When interstitial H in MgZnS2 (Pmc21) (in the growth that favours it most) is calculated with r2SCAN with HSE06 band edges, the formation energy with the Fermi level at midgap is 1.83 eV.